[r2SCAN] VNi₂Ir (I4̄m2): free-carrier plasma energy without interband screening = 4.25 eV, minimum principal-axis bare plasma energy ħω_p,min = 3.89 eV, energy of the lowest plasmon mode = 12.08 eV, solar absorptivity of the opaque material = 34 %, luminous transmittance of a 10 nm thick film = 6 %, hyperbolic spectral bandwidth Δ(ħω) = 0.00 eV
[r2SCAN] CuGeON (Pmc2₁): average Bader volume per Cu atom = 16.1 Å³, average Bader volume per Ge atom = 8.2 Å³, average Bader volume per O atom = 15.5 Å³, average Bader volume per N atom = 12.9 Å³
[r2SCAN+rVV10] La₃MgO (Pm3̄m): theoretical density = 5.70 g/cm3, energy above the lowest-energy combination of other phases = -32 meV/atom, cohesive energy of the solid = 4.79 eV/atom, D(EF) = 0.70 per eV per atom
[HSE06] Rb₂NiBr₅ (I4mm): volume = 36 Å^3/atom
[r2SCAN+rVV10] BaHgGa₂Cl₈ (R3̄): ΔHf = -1.6 eV/atom
[r2SCAN+rVV10] BiGaTe (Pm): Bi-projected ⟨ωph⟩ = 77 cm-1, Ga-projected ⟨ωph⟩ = 156 cm-1, Te-projected ⟨ωph⟩ = 106 cm-1
[r2SCAN] Sr3Si4P6 (P21/m): linear pressure coefficient of Eg = -32.8 meV/GPa, calculated dE_g/d ln V = 1.88 eV, calculated dE_g^dir/d ln V = 1.90 eV, bulk modulus = 57.5 GPa
[r2SCAN with spin–orbit coupling] NiMn₂Te₆ (P3̄1m): spin magnetisation = 0.34 T
[r2SCAN] BaSrCaAu2 (C2/m) (remark: metallic, and in good metals electrons carry most of the heat): ratio of bulk to shear moduli (K/G) = 2.28, longitudinal sound velocity = 2.69 km/s, S-wave velocity VS = 1.42 km/s, Debye sound velocity vD = 1.58 km/s, Debye temperature = 143 K, lower limit of lattice thermal conductivity = 0.28 W m⁻¹ K⁻¹
[HSE06] wurtzite BeTe (P63mc): calculated smallest direct gap = 3.53 eV [observed: BeTe (zinc blende, F-43m): smallest direct gap 4.1 eV (300 K, optical reflection)]
[r2SCAN] Ca2Ni4Ge3P (P4mm): orbital-resolved DOS at EF for Ca 3d (eV⁻¹ per Ca atom) = 0.34, orbital-resolved DOS at EF for Ni 3d (eV⁻¹ per Ni atom) = 0.74, orbital-resolved DOS at EF for Ge 4s (eV⁻¹ per Ge atom) = 0.043, orbital-resolved DOS at EF for Ge 4p (eV⁻¹ per Ge atom) = 0.40, orbital-resolved DOS at EF for P 3p (eV⁻¹ per P atom) = 0.38
[r2SCAN] Au₃Sn (I4/mmm) (remark: elastically unstable): single-crystal elastic constant C11 = 128 GPa, single-crystal elastic constant C12 = 98.1 GPa, single-crystal elastic constant C13 = 109 GPa, single-crystal elastic constant C33 = 141 GPa, single-crystal elastic constant C44 = 11.7 GPa, single-crystal elastic constant C66 = -7.0 GPa
[HSE06] manganese selenite (P2₁/c): optical permittivity ε_opt = 3.18, refractive index = 1.78, linear birefringence = 0.058, sub-gap reflectivity R = 0.079, αel = 7.53 Å³ per formula unit
[r2SCAN] LaNiCuIn₂ (P4/nmm): CIE L* = 78, CIELAB a* = -4, yellowness (b*) = 5, C* = 6
[PBEsol] KLaHf₂O₆ (Amm2), pressure: 5 GPa: longest center-to-vertex distance in the K coordination polyhedron = 3.070 Å, change in cell volume = -2.887 %
[r2SCAN+rVV10] Hg₆CdAs₄Br₆ (Pa3̄): volume = 28 Å^3/atom